Within r²SCAN+rVV10, C₁₂H₈B₂Br₂O₂ (space group P2₁/c) is found to have a K/G of 2.44, a longitudinal acoustic velocity of 3.22 km s⁻¹, a speed of sound (transverse waves) of 1.66 km s⁻¹, an average elastic wave velocity vm of 1.85 km s⁻¹, a Debye characteristic temperature of 249 K and a minimum lattice thermal conductivity of 0.74 W/mK.
TiNb₆In (space group Pm3̄) was studied in r²SCAN (remark: metallic, and in good metals electrons carry most of the heat), where its K/G equals 3.18, its longitudinal acoustic velocity equals 5.32 km s⁻¹, its speed of sound (transverse waves) equals 2.50 km s⁻¹, its average elastic wave velocity vm equals 2.82 km s⁻¹, its Debye characteristic temperature equals 318 K and its minimum lattice thermal conductivity equals 0.83 W/mK.
Y2CTe (space group P63/mmc) was studied in r²SCAN (remark: metallic, and in good metals electrons carry most of the heat), where its K/G equals 1.50, its longitudinal acoustic velocity equals 5.44 km s⁻¹, its speed of sound (transverse waves) equals 3.23 km s⁻¹, its average elastic wave velocity vm equals 3.58 km s⁻¹, its Debye characteristic temperature equals 378 K and its minimum lattice thermal conductivity equals 0.83 W/mK.
ScMgAu₂Al₂ (space group P3̄m1) was studied in r²SCAN (remark: metallic, and in good metals electrons carry most of the heat), where its K/G equals 2.05, its longitudinal acoustic velocity equals 4.45 km s⁻¹, its speed of sound (transverse waves) equals 2.42 km s⁻¹, its average elastic wave velocity vm equals 2.70 km s⁻¹, its Debye characteristic temperature equals 308 K and its minimum lattice thermal conductivity equals 0.76 W/mK.
PdAu₂Bi₄ (space group C2/m) was studied in r²SCAN+rVV10 (remark: metallic, and in good metals electrons carry most of the heat), where its K/G equals 3.97, its longitudinal acoustic velocity equals 2.91 km s⁻¹, its speed of sound (transverse waves) equals 1.26 km s⁻¹, its average elastic wave velocity vm equals 1.43 km s⁻¹, its Debye characteristic temperature equals 144 K and its minimum lattice thermal conductivity equals 0.35 W/mK.
Within r²SCAN, La2PdAl3 (space group R-3m) (remark: metallic, and in good metals electrons carry most of the heat) is found to have a K/G of 1.90, a longitudinal acoustic velocity of 4.75 km s⁻¹, a speed of sound (transverse waves) of 2.64 km s⁻¹, an average elastic wave velocity vm of 2.94 km s⁻¹, a Debye characteristic temperature of 315 K and a minimum lattice thermal conductivity of 0.72 W/mK.
PdPtZn₂ (space group P4/mmm) was studied in r²SCAN (remark: metallic, and in good metals electrons carry most of the heat), where its K/G equals 2.64, its longitudinal acoustic velocity equals 4.59 km s⁻¹, its speed of sound (transverse waves) equals 2.30 km s⁻¹, its average elastic wave velocity vm equals 2.58 km s⁻¹, its Debye characteristic temperature equals 319 K and its minimum lattice thermal conductivity equals 0.88 W/mK.
Within r²SCAN, Hg₃ZrS₂F₆ (space group P3̄m1) is found to have a K/G of 2.25, a longitudinal acoustic velocity of 2.85 km s⁻¹, a speed of sound (transverse waves) of 1.50 km s⁻¹, an average elastic wave velocity vm of 1.68 km s⁻¹, a Debye characteristic temperature of 188 K and a minimum lattice thermal conductivity of 0.46 W/mK.
Within r²SCAN, SrY₃Ag₄ (space group P4/mmm) (remark: metallic, and in good metals electrons carry most of the heat) is found to have a K/G of 2.41, a longitudinal acoustic velocity of 3.76 km s⁻¹, a speed of sound (transverse waves) of 1.94 km s⁻¹, an average elastic wave velocity vm of 2.17 km s⁻¹, a Debye characteristic temperature of 221 K and a minimum lattice thermal conductivity of 0.50 W/mK.
In₅Ga₂ (space group P1̄) was studied in r²SCAN (remark: metallic, and in good metals electrons carry most of the heat), where its K/G equals 4.01, its longitudinal acoustic velocity equals 2.82 km s⁻¹, its speed of sound (transverse waves) equals 1.22 km s⁻¹, its average elastic wave velocity vm equals 1.38 km s⁻¹, its Debye characteristic temperature equals 140 K and its minimum lattice thermal conductivity equals 0.34 W/mK.
C₈H₂₀NiO₈ (space group P1̄) was studied in r²SCAN+rVV10, where its K/G equals 1.72, its longitudinal acoustic velocity equals 5.13 km s⁻¹, its speed of sound (transverse waves) equals 2.94 km s⁻¹, its average elastic wave velocity vm equals 3.26 km s⁻¹, its Debye characteristic temperature equals 491 K and its minimum lattice thermal conductivity equals 1.6 W/mK.
Within r²SCAN+rVV10, Ba₆Zn₆ZrS₁₄ (space group I4/mcm) is found to have a K/G of 1.84, a longitudinal acoustic velocity of 4.59 km s⁻¹, a speed of sound (transverse waves) of 2.58 km s⁻¹, an average elastic wave velocity vm of 2.87 km s⁻¹, a Debye characteristic temperature of 295 K and a minimum lattice thermal conductivity of 0.65 W/mK.
K₃ErSi₃O₈(OH)₂ (space group Pnma) was studied in r²SCAN, where its K/G equals 1.78, its longitudinal acoustic velocity equals 5.37 km s⁻¹, its speed of sound (transverse waves) equals 3.05 km s⁻¹, its average elastic wave velocity vm equals 3.39 km s⁻¹, its Debye characteristic temperature equals 422 K and its minimum lattice thermal conductivity equals 1.1 W/mK.
vacancy-ordered double perovskite rubidium hexachlorotitanate(IV) was studied in r²SCAN+rVV10, where its K/G equals 1.87, its longitudinal acoustic velocity equals 3.28 km s⁻¹, its speed of sound (transverse waves) equals 1.84 km s⁻¹, its average elastic wave velocity vm equals 2.04 km s⁻¹, its Debye characteristic temperature equals 204 K and its minimum lattice thermal conductivity equals 0.44 W/mK.
ordered Ba₀.₅Ca₀.₅LaTe₂ (space group P2/m) was studied in r²SCAN+rVV10 (remark: metallic, and in good metals electrons carry most of the heat), where its K/G equals 1.90, its longitudinal acoustic velocity equals 3.76 km s⁻¹, its speed of sound (transverse waves) equals 2.09 km s⁻¹, its average elastic wave velocity vm equals 2.33 km s⁻¹, its Debye characteristic temperature equals 211 K and its minimum lattice thermal conductivity equals 0.41 W/mK.
Within r²SCAN, CaYCo (space group Cmcm) (remark: metallic, and in good metals electrons carry most of the heat) is found to have a K/G of 1.66, a longitudinal acoustic velocity of 4.01 km s⁻¹, a speed of sound (transverse waves) of 2.32 km s⁻¹, an average elastic wave velocity vm of 2.57 km s⁻¹, a Debye characteristic temperature of 251 K and a minimum lattice thermal conductivity of 0.52 W/mK.
Within r²SCAN, Sc2Au3In (space group P-3m1) (remark: metallic, and in good metals electrons carry most of the heat) is found to have a K/G of 3.73, a longitudinal acoustic velocity of 3.58 km s⁻¹, a speed of sound (transverse waves) of 1.59 km s⁻¹, an average elastic wave velocity vm of 1.79 km s⁻¹, a Debye characteristic temperature of 199 K and a minimum lattice thermal conductivity of 0.52 W/mK.
Within r²SCAN, lithium ditungstate (Li₂W₂O₇) (space group P1̄) is found to have a K/G of 2.14, a longitudinal acoustic velocity of 4.14 km s⁻¹, a speed of sound (transverse waves) of 2.22 km s⁻¹, an average elastic wave velocity vm of 2.48 km s⁻¹, a Debye characteristic temperature of 320 K and a minimum lattice thermal conductivity of 0.89 W/mK.
Within r²SCAN+rVV10, TaPd₂Te₃ (space group P2₁/m) (remark: metallic, and in good metals electrons carry most of the heat) is found to have a K/G of 1.81, a longitudinal acoustic velocity of 2.72 km s⁻¹, a speed of sound (transverse waves) of 1.53 km s⁻¹, an average elastic wave velocity vm of 1.70 km s⁻¹, a Debye characteristic temperature of 175 K and a minimum lattice thermal conductivity of 0.38 W/mK.
Within r²SCAN, MgHfZn₂ (space group P4/mmm) (remark: metallic, and in good metals electrons carry most of the heat) is found to have a K/G of 1.64, a longitudinal acoustic velocity of 4.62 km s⁻¹, a speed of sound (transverse waves) of 2.68 km s⁻¹, an average elastic wave velocity vm of 2.98 km s⁻¹, a Debye characteristic temperature of 342 K and a minimum lattice thermal conductivity of 0.83 W/mK.
ordered BaAg₂Sb₁.₅As₀.₅ (space group P4̄m2) was studied in r²SCAN+rVV10 (remark: metallic, and in good metals electrons carry most of the heat), where its K/G equals 3.11, its longitudinal acoustic velocity equals 3.46 km s⁻¹, its speed of sound (transverse waves) equals 1.64 km s⁻¹, its average elastic wave velocity vm equals 1.85 km s⁻¹, its Debye characteristic temperature equals 186 K and its minimum lattice thermal conductivity equals 0.43 W/mK.
Cu₂Cr₃HfS₈ (space group Pmna) was studied in r²SCAN (remark: metallic, and in good metals electrons carry most of the heat), where its K/G equals 2.31, its longitudinal acoustic velocity equals 5.53 km s⁻¹, its speed of sound (transverse waves) equals 2.90 km s⁻¹, its average elastic wave velocity vm equals 3.24 km s⁻¹, its Debye characteristic temperature equals 369 K and its minimum lattice thermal conductivity equals 0.92 W/mK.
Within r²SCAN, Mn₄N₃ (space group I4/mmm) (remark: metallic, and in good metals electrons carry most of the heat) is found to have a K/G of 1.40, a longitudinal acoustic velocity of 6.69 km s⁻¹, a speed of sound (transverse waves) of 4.05 km s⁻¹, an average elastic wave velocity vm of 4.48 km s⁻¹, a Debye characteristic temperature of 616 K and a minimum lattice thermal conductivity of 1.8 W/mK.
Zr₆CI₁₂ (space group R3̄) was studied in r²SCAN+rVV10, where its K/G equals 1.29, its longitudinal acoustic velocity equals 2.75 km s⁻¹, its speed of sound (transverse waves) equals 1.70 km s⁻¹, its average elastic wave velocity vm equals 1.87 km s⁻¹, its Debye characteristic temperature equals 175 K and its minimum lattice thermal conductivity equals 0.34 W/mK.
BaLa₂FeN₄ (space group Cmcm) was studied in r²SCAN, where its K/G equals 2.17, its longitudinal acoustic velocity equals 5.09 km s⁻¹, its speed of sound (transverse waves) equals 2.72 km s⁻¹, its average elastic wave velocity vm equals 3.04 km s⁻¹, its Debye characteristic temperature equals 347 K and its minimum lattice thermal conductivity equals 0.86 W/mK.
NdPtSn (space group Pnma) was studied in r²SCAN (remark: metallic, and in good metals electrons carry most of the heat), where its K/G equals 2.40, its longitudinal acoustic velocity equals 3.94 km s⁻¹, its speed of sound (transverse waves) equals 2.04 km s⁻¹, its average elastic wave velocity vm equals 2.28 km s⁻¹, its Debye characteristic temperature equals 238 K and its minimum lattice thermal conductivity equals 0.55 W/mK.
Ba2Pd3ZnGa4 (space group P-4m2) was studied in r²SCAN (remark: metallic, and in good metals electrons carry most of the heat), where its K/G equals 5.49, its longitudinal acoustic velocity equals 3.44 km s⁻¹, its speed of sound (transverse waves) equals 1.32 km s⁻¹, its average elastic wave velocity vm equals 1.49 km s⁻¹, its Debye characteristic temperature equals 160 K and its minimum lattice thermal conductivity equals 0.44 W/mK.
Within r²SCAN, LGS (La₃Ga₅SiO₁₄) (space group P3) is found to have a K/G of 2.09, a longitudinal acoustic velocity of 5.22 km s⁻¹, a speed of sound (transverse waves) of 2.82 km s⁻¹, an average elastic wave velocity vm of 3.15 km s⁻¹, a Debye characteristic temperature of 401 K and a minimum lattice thermal conductivity of 1.1 W/mK.
Ti₅VIr₆ (space group Immm) was studied in r²SCAN (remark: metallic, and in good metals electrons carry most of the heat), where its K/G equals 2.26, its longitudinal acoustic velocity equals 5.36 km s⁻¹, its speed of sound (transverse waves) equals 2.83 km s⁻¹, its average elastic wave velocity vm equals 3.17 km s⁻¹, its Debye characteristic temperature equals 384 K and its minimum lattice thermal conductivity equals 1.0 W/mK.
MgV(CO₃)₂ (space group R3̄) was studied in r²SCAN+U, where its K/G equals 1.77, its longitudinal acoustic velocity equals 7.91 km s⁻¹, its speed of sound (transverse waves) equals 4.49 km s⁻¹, its average elastic wave velocity vm equals 4.99 km s⁻¹, its Debye characteristic temperature equals 700 K and its minimum lattice thermal conductivity equals 2.1 W/mK.
Sc₂Mn₃ (space group Cmce) was studied in r²SCAN (remark: metallic, and in good metals electrons carry most of the heat), where its K/G equals 1.86, its longitudinal acoustic velocity equals 4.62 km s⁻¹, its speed of sound (transverse waves) equals 2.59 km s⁻¹, its average elastic wave velocity vm equals 2.88 km s⁻¹, its Debye characteristic temperature equals 325 K and its minimum lattice thermal conductivity equals 0.78 W/mK.
Within r²SCAN, PdAg₂F (space group P6̄m2) (remark: metallic, and in good metals electrons carry most of the heat) is found to have a K/G of 4.15, a longitudinal acoustic velocity of 4.04 km s⁻¹, a speed of sound (transverse waves) of 1.73 km s⁻¹, an average elastic wave velocity vm of 1.95 km s⁻¹, a Debye characteristic temperature of 237 K and a minimum lattice thermal conductivity of 0.70 W/mK.